r2SCAN+rVV10 predicts that Ag$_2$GeSe$_4$Si [Pmn2$_1$, orthorhombic] has an electron effective mass of 0.54 m_e.
DFT (r2SCAN) gives CaLuCuSe3 [Cmcm] an electron effective mass of 0.64 m_e.
r2SCAN+D4 predicts that AsBa$_4$Mg$_2$Sb$_3$ [Cm, monoclinic] has an electron effective mass of 0.39 m_e.
r2SCAN+rVV10 predicts that Cs$_2$Hg$_2$STe$_2$ [C2/m, monoclinic] has an electron effective mass of 0.34 m_e.
DFT (r2SCAN) gives AlHgIO$_6$ [P$\bar{3}$1c, trigonal] an electron effective mass of 0.29 m_e.
r2SCAN-L gives Cd$_2$HgMgS$_4$ [P3m1, trigonal] an electron effective mass of 0.15 m_e.
DFT (PBEsol) gives Ga$_3$HfIr$_3$Mg$_3$Ti$_2$ [Imm2, orthorhombic] (remark: doubtful) an electron effective mass of 1.06 m_e.
optB88-vdW gives S$_6$SeSn$_4$Te [P1, triclinic] an electron effective mass of 0.37 m_e.
DFT (r2SCAN) gives HoTm2YN4 [P2/m] an electron effective mass of 0.20 m_e.
r2SCAN+rVV10 gives C$_{21}$H$_{19}$N$_3$O$_4$ [P1, triclinic] an electron effective mass of 6.00 m_e.
hybrid DFT (HSE06) predicts that O$_6$Sc$_2$TiZn [R$\bar{3}$, rhombohedral] (remark: doubtful) has an electron effective mass of 1.54 m_e.
r2SCAN+rVV10 predicts that F$_6$Mn$_2$Pb [P$\bar{3}$1m, trigonal] has an electron effective mass of 0.65 m_e.
rVV10 gives a two-dimensional crystal of CdI$_2$O$_2$Pb$_2$ [C2/m, monoclinic] (number of layers: 2) an electron effective mass of 0.40 m_e.
HISS+SOC predicts that Na2CdSnTe4 [I-4] has an electron effective mass of 0.26 m_e.
vdW-DF gives MgZn7Te8 [I-42m] an electron effective mass of 0.10 m_e.
DFT (r2SCAN) predicts that C6HBr2N3O6 [C2] (at 1.5 GPa) (remark: doubtful) has an electron effective mass of 3.61 m_e.